DFT results

Pd₃Tl₂Se₂ [R3̄m, #166] was studied in r2SCAN, where its energy above the convex hull equals 0.0 meV atom⁻¹, its cohesive energy equals 3.47 eV atom⁻¹, its DOS(EF) equals 0.50 per eV per atom, its unenhanced Sommerfeld coefficient γ equals 8.26 mJ/(mol K²), its mass per unit volume equals 9.88 g/cm3 and its spin-orbit-corrected formation energy per atom equals -0.381 eV atom⁻¹.

W₂C (ditungsten carbide) [Pnnm, #58] was studied in r2SCAN, where its energy above the convex hull equals 116 meV atom⁻¹, its cohesive energy equals 7.85 eV atom⁻¹, its DOS(EF) equals 0.47 per eV per atom, its unenhanced Sommerfeld coefficient γ equals 3.33 mJ/(mol K²), its mass per unit volume equals 16.91 g/cm3 and its spin-orbit-corrected formation energy per atom equals 0.022 eV atom⁻¹. As measured, W2C (hexagonal) has a cohesive energy of 8.44 eV per atom (atomization energy from thermochemical data at 298 K), a density of 17.15 g/cm³ (X-ray) and a formation enthalpy of -26.4 kJ/mol (298 K).